Calculated properties

At the HSE06 level, In3AlPt4Ta4 in P-43m shows a conventional cell volume of 234.2 Å³ and a number of formula units Z of 1. At the r2SCAN level, ordered SnS0.2Se0.8 in I4/mmm shows a conventional cell volume (20 atoms) of 533.3 Å³. According to r2SCAN, Ta3ZrScC5 in I4mm has a conventional cell volume of 234.0 Å³ and a number of formula units Z of 2. According to r²SCAN+rVV10, CaPb3Se4 in Cmmm has a conventional cell volume of 452.8 Å³, a number of atoms in the cell of 16 and a volume per atom of 28.30 Å³. According to PBEsol, GeSiN2O in P2_1 has a conventional cell volume of 128.9 Å³ and a number of atoms in the cell of 10. According to r²SCAN+U, Na3Cr3TiO8 in R-3m has a conventional cell volume (hexagonal axes) of 491.8 Å³, a number of atoms in the cell of 45 and a volume per atom of 10.93 Å³. At the rigid-ion Morse (force field) level, Sr4Ba3O7 in Immm shows a conventional cell volume of 522.1 Å³, a number of formula units Z of 2 and a volume per atom of 18.65 Å³. At the r2SCAN level, In2RuLa in Cmcm shows a conventional cell volume (Z = 4) of 371.7 Å³. According to r2SCAN, T′-lanthanum cuprate in I4/mmm has a conventional cell volume (14 atoms) of 202.6 Å³. At the PBE level, Al2Ga2InAs5 in Cm shows a conventional cell volume of 495.8 Å³ and a number of formula units Z of 2. According to PBEsol, Mo6C5 in C2/m has a conventional cell volume (Z = 2) of 242.9 Å³. According to r²SCAN+rVV10, ReRbCsS4 in P2_1/m has a conventional cell volume of 429.1 Å³, a number of formula units Z of 2 and a volume per atom of 30.65 Å³.